Computed values

Crystal; Space group; System; Functional; Remark; Result
NaScVCl6; P-31c; -; r2SCAN+U shifted to the HSE06 gap; -; "n_∞ 1.77; optical dielectric constant 3.15; index of refraction n for 589 nm light 1.81; static electronic birefringence 0.042; birefringence at a wavelength of 589 nm 0.054; V-number 25"
CaCuAgIn; F-43m; -; HSE06; -; "C44 13.75 GPa; Poisson's ratio (Voigt–Reuss–Hill average) 0.383; v_L (polycrystal) 3.408 km/s; polycrystalline shear wave velocity 1.485 km/s; Debye characteristic temperature from elastic data 182.1 K"
melt-quenched amorphous Zr18.18Al18.18O63.64; -; copper interstitial defect (Cu_i), ⟨…⟩ over sites; HSE06; "this method missed its lab check; a learned potential made the glass; often inside a band"; "vertical charge transition level above the VBM, charge +2 to +3 -0.68 eV; E_c − E_vert(+2→+3) 5.84 eV"
AuSbF6; Fm-3m; holes; HSE06 with spin–orbit coupling; -; "Seebeck coefficient (1e+18 cm⁻³ doping, 600 K) 823 μV/K; Seebeck coefficient (1e+19 cm⁻³ doping, 600 K) 625 μV/K; Seebeck coefficient (1e+20 cm⁻³ doping, 600 K) 426 μV/K; Seebeck coefficient (1e+21 cm⁻³ doping, 600 K) 226 μV/K"
MgAs2O6; P-31m; -; r2SCAN; -; total magnetic moment per atom 0.0 μB/atom
ScZrN2; P4/mmm; uniaxial strain ∥ [110]: -1.5%, transverse dimensions constant; HISS; -; calculated E_gap 0.0 eV
Cs3Ac3PaS8; R-3m; -; r2SCAN+rVV10; -; electron effective mass 0.87 m_e
CuCoSnSe4; Imma; +3% biaxial strain in the (001) plane, other dimensions held; PBEsol; -; "D(E) averaged from about 0.4 eV below to about 0.4 eV above E_F 0.420 states/eV per atom; elastic strain energy 18.41 meV per atom; average in-plane stress (σ_xx + σ_yy)/2 (tensile > 0) 4.462 GPa"
CsYP2O7; P21/c; (010) surface, ending in O over O; r2SCAN; -; "energy of filled surface states above the top of the valence band 0.63 eV; unoccupied surface-state position below the conduction band edge 0.72 eV; scalar surface stress ½ Tr f (positive if tensile) 0.3 N/m"
LaAgZnAs2; P3m1; -; r2SCAN; -; "EFG V_zz (Zn) -1.42 ×10²¹ V/m²; zinc electric field gradient (EFG) asymmetry parameter 0.00; Zn NQCC (absolute value) 4.20 MHz; highest-frequency Zn NQR line 1.26 MHz"
SrAlGaB2O7; R3; -; HSE06; -; average volume per atom 14 Å^3/atom
TaNiSi; F-43m; under an applied pressure of 20 GPa; LAK; -; average volume per atom 14 Å^3/atom
CsErS2; R-3m; -1.2% (0001) biaxial strain; PBEsol; -; "max. atomic spin moment m_s 2.789 Bohr magnetons; elastic strain energy 2.092 meV per atom; average in-plane stress (σ_xx + σ_yy)/2 (tensile > 0) -1.019 GPa"
Ag4ClF3; Pmmn; -; r2SCAN; -; "hull distance 17 meV per atom; cohesion energy 2.94 eV atom⁻¹; ρ 6.72 g cm⁻³"
Li5InO4; Pmmn; -; r2SCAN; -; average volume per atom 11 Å^3/atom
ordered ZnTe0.25Se0.75; P-43m; -; PBEsol; doubtful; "average high-frequency dielectric constant 7.984; average κ_L at 300 K 12.88 W/mK; direction-averaged lattice contribution to the thermal conductivity at 300 K with every element isotopically pure 13.40 W/mK; isotropically averaged refractive index n(λ → ∞) 2.826"
K4W2OCl10; I4/mmm; -; r2SCAN+U+rVV10; -; "occupation n_3p per K atom 6.0; occupied K 3p band center relative to the valence band maximum -12.91 eV; occupation n_5d per W atom 3.9; occupied W 5d band center relative to the valence band maximum -3.53 eV; occupation n_2p per O atom 4.7; occupied O 2p band center relative to the valence band maximum -5.63 eV"
GaAl3O6; P-1; O 1s core level, reference: IrO2, in space group 136; r2SCAN; -; "binding energy relative to the valence band maximum 529.10 eV; core-level binding energy shift -0.90 eV; initial-state contribution to the binding energy shift -3.49 eV; final-state screening contribution to the chemical shift 2.59 eV"
C10H8B2N4F4; C2/m; -; HSE06; -; calculated E_gap 2.2 eV
Ag2CdSnSeS3; Cm; -; r2SCAN+rVV10; without LO-TO splitting; ω_max(Γ) 337 cm^-1
La2Au4Ge3Bi; P-4m2; -; r2SCAN; -; "Re(ε) at 633 nm -1.8; Im(ε) at 633 nm 23"
YZn2; P6/mmm; -; r2SCAN; -; mean E_vac for a set of vacancies 1.77 eV
TlBa2TaO6; Fm-3m; -; r2SCAN; -; compression modulus 146 GPa
Zn2AlO2N; Cmc2_1; lithium substitutional on zinc (Li_Zn), atomic chemical potentials pinned by the products of host decomposition; r2SCAN with HSE06 band edges; further charges may be stable; formation energy (E_F = E_g/2) 1.90 eV